| Compound | Space group | Functional | Result |
|---|---|---|---|
| Mn4Sb3As | P-6m2 | DFT-PBE | conventional cell volume 154.6 Å³; number of formula units Z 1 |
| BaNiRhSn2 | I-4m2, #119 | DFT-r2SCAN | conventional cell volume (Z = 2) 240.7 Å³ |